We ran PBE on Hf4Zr4N (space group P3m1) and found that its total magnetic moment per formula unit is 0.00 μB.
When Ba2MnO3 (space group P-3m1) is calculated with rMS-RPBEl (remark: another spin order may be lower), the total magnetic moment per formula unit is 5.00 μB.
We ran PBEsol on orthorhombic Ag3Sb (space group Pmmn) and found that its total magnetic moment per formula unit is 0.00 μB.
When RbNpO3 (space group Pm-3m) is calculated with r2SCAN (remark: the magnetic order is undecided), the total magnetic moment per formula unit is 2.0 μB.
When CsIn2FeF10 (space group Pmma) is calculated with r2SCAN, the total magnetic moment per formula unit is 0.00 μB.
When hexagonal SmCsS2 (space group P63/mmc) is calculated with r²SCAN+rVV10 (remark: 4f moments left out), the total magnetic moment per formula unit is 0.00 μB.
When monoclinic Sc8CeGe2S8 (space group P2/m) is calculated with r2SCAN (remark: the magnetic order is undecided), the total magnetic moment per formula unit is 1.07 μB.
We ran r2SCAN on rhombohedral Mn7W3Nb3 (space group R3m) and found that its total magnetic moment per formula unit is 0.00 μB.
We ran r2SCAN on orthorhombic NiO2H (space group Cmc21) (remark: the magnetic order is undecided) and found that its total magnetic moment per formula unit is 0.00 μB.
When cubic HgYF3 (space group Pm-3m) is calculated with PBE, the total magnetic moment per formula unit is 0.00 μB.
We ran r²SCAN+rVV10 on orthorhombic SnLi4Se4 (space group Pnma) and found that its total magnetic moment per formula unit is 0.00 μB.
We ran mBEEF on tetragonal AlMn (space group P4/mmm) (remark: other calculations of this phase find no net moment) and found that its total magnetic moment per formula unit is 2.55 μB.
We ran rev-vdW-DF2 on rhombohedral Ge2TeSe (space group R3m) and found that its total magnetic moment per formula unit is 0.00 μB.
When orthorhombic SeIBr2 (space group Imm2) is calculated with r2SCAN, the total magnetic moment per formula unit is 0.00 μB.
When monoclinic Al6Ni2Co3Rh (space group C2/m) is calculated with PBEsol (remark: another spin order may be lower), the total magnetic moment per formula unit is 1.24 μB.
We ran r2SCAN on hexagonal Fe4BaO7 (space group P63/m) and found that its total magnetic moment per formula unit is 0.00 μB.
When trigonal FeCa2O3 (space group P-3m1) is calculated with r2SCAN, the total magnetic moment per formula unit is 4.00 μB.
We ran PBEsol on orthorhombic Ni5Mg (space group Cmmm) and found that its total magnetic moment per formula unit is 2.0 μB.
When orthorhombic Ru5CoMn2 (space group Pmm2) is calculated with r2SCAN (remark: the magnetic order is undecided), the total magnetic moment per formula unit is 0.00 μB.
When VTaSe4 (space group P-6m2) is calculated with r2SCAN (remark: another spin order may be lower), the total magnetic moment per formula unit is 0.94 μB.
When Nd2NiSb4 (space group P-4m2) is calculated with r2SCAN (remark: 4f moments left out), the total magnetic moment per formula unit is 0.00 μB.
When orthorhombic FeZnMg6O8 (space group Cmmm) is calculated with r²SCAN+U, the total magnetic moment per formula unit is 0.00 μB.
When SmCd3 (space group P63/mmc) is calculated with r2SCAN (remark: 4f moments left out), the total magnetic moment per formula unit is 0.00 μB.
When monoclinic NpK2RbF6 (space group P21/c) is calculated with r2SCAN, the total magnetic moment per formula unit is 4.0 μB.